Compound; Symmetry; Case; Method; Phonon frequency below which 50% of the heat is carried for a grain size of 100 nm [cm-1]; Phonon frequency below which 90% of the heat is carried for a grain size of 100 nm [cm-1]
Li4P2S6; P-3m1; temp. 300 K; r2SCAN; 68; 217